Within r²SCAN, Sc6Mn5Al7 [P6_3/mcm, No. 193] is found to have a convex hull distance ΔE_hull of 0.0 meV per atom, a cohesive energy per atom of 4.08 eV atom⁻¹, a DOS(EF) of 0.71 per eV per atom, a bare Sommerfeld coefficient of 29.9 mJ/(mol K²) and a D_calc of 3.84 g/cm^3.